r²SCAN run on Co7Zr4Ge6 (space group Im-3m) finished: chroma C* = 3, CIE L* = 78, color coordinate a* = -1, CIE b* = 3, minimum plasma energy over polarizations = 1.29 eV, intermediate principal plasma energy normalized to the largest = 0.91